Crystal, Space group, System, Method, H adsorption energy from a machine-learned potential (structure relaxed with the same potential) [eV], O adsorption energy from a machine-learned potential (structure relaxed with the same potential) [eV], Adsorption energy of H relative to that of O from a machine-learned potential (structures relaxed with the same potential) [eV]
Bi2PdNi, "Pmma, no. 51", (110)-oriented surface, "learned potential, on a structure that it relaxed and DFT didn't", -0.09, 1.24, -1.33